r2SCAN+rVV10 run on Sr2YTaO6 [P21/c] finished: unit cell volume = 279.4 Å³, number of atoms in the cell = 20, volume per atom = 13.97 Å³